Computed values

infinite-layer SrCuO2 [P4/mmm], (001) plane strained biaxially by +0.8% by PBEsol+DMFT → electronic heat capacity coefficient γ 2.808 mJ/(mol K²)
Pd1 Ta1 [P4/nmm] by PBEsol+DMFT → electronic heat capacity coefficient γ 2.304 mJ/(mol K²)
Hf1 O4 Zr1 [Cmmm] by PBEsol → lowest optical phonon at the zone centre (negative if imaginary) 109.8 cm⁻¹, mean linear thermal expansion coefficient at 300 K 2.236 10⁻⁶/K, mean Grüneisen parameter at 300 K 0.565, heat capacity at constant pressure at 300 K 116.22 J/(mol K), entropy at 298.15 K 120.66 J/(mol K)
Au1 Er1 Ru1 Sn1 [I-4m2] by PBEsol+DMFT → electronic heat capacity coefficient γ 8.368 mJ/(mol K²)
Ni1 P1 S1 [P3m1] by PBEsol+DMFT → electronic heat capacity coefficient γ 2.580 mJ/(mol K²)
Ca1 O2 Zn1 [Pnma] by r²SCAN → vibrational entropy (50 K) 4.8 J/(mol K), vibrational entropy (100 K) 20.8 J/(mol K), vibrational entropy (200 K) 57.6 J/(mol K), vibrational entropy (298 K) 88.0 J/(mol K), vibrational entropy (600 K) 151.2 J/(mol K), vibrational entropy (1000 K) 200.4 J/(mol K)
Nb [Fddd] by PBEsol+DMFT → electronic heat capacity coefficient γ 3.157 mJ/(mol K²) [measured: Nb (bcc, Im-3m): Sommerfeld coefficient 7.8 mJ/(mol K²)]
Ba2NiGe3 [Fmmm] by r²SCAN → energy above hull 38 meV/atom, cohesive energy 3.97 eV/atom, states at Fermi level 0.70 per eV per atom, unenhanced Sommerfeld coefficient 9.90 mJ/(mol K²), density 5.81 g/cm³
(001) C1 Sb2 Ti4 surface [I4/mmm], film thickness 7.0 Å by PBEsol+DMFT → electronic heat capacity coefficient γ 24.213 mJ/(mol K²)
B12 Hf1 Ta2 W2 [R-3m] by a learned potential, harmonic, at constant volume, without any electrons' part, on a structure that the potential relaxed and DFT didn't → harmonic heat capacity at 298 K by a learned potential 262 J/(mol K)
RuCo6 [C2/m] by PBEsol+DMFT → electronic heat capacity coefficient γ 61.110 mJ/(mol K²)
Fe1 La2 Rh1 Si4 [Amm2] by r²SCAN → energy above hull 35 meV/atom, cohesive energy 5.36 eV/atom, states at Fermi level 0.63 per eV per atom, unenhanced Sommerfeld coefficient 11.92 mJ/(mol K²), density 6.03 g/cm³
Pt1 Rh2 W1 [Ama2] by r²SCAN → energy above hull 20 meV/atom, cohesive energy 6.40 eV/atom, states at Fermi level 0.66 per eV per atom, unenhanced Sommerfeld coefficient 6.24 mJ/(mol K²), density 16.81 g/cm³, formation energy with spin-orbit coupling -0.263 eV/atom
Mn1 O4 Ti1 [P2_1/c] by harmonic phonons (r2SCAN+U, with PBEsol+U's Born charges) → ratio of the lowest phonon gap's upper edge to its lower (1 if there is no gap) by r2SCAN+U 1.03, zero-point energy by r2SCAN+U 76.4 meV per atom, vibrational entropy at 298 K by r2SCAN+U 88.8 J/(mol K), harmonic heat capacity at 298 K by r2SCAN+U 107.4 J/(mol K)
Pt1 Ti2 [I4/mmm] by PBEsol+DMFT → electronic heat capacity coefficient γ 4.335 mJ/(mol K²)
Y6Mg5Al [Cmmm] by r²SCAN → energy above hull 2 meV/atom, cohesive energy 3.25 eV/atom, states at Fermi level 0.98 per eV per atom, unenhanced Sommerfeld coefficient 27.6 mJ/(mol K²), density 3.51 g/cm³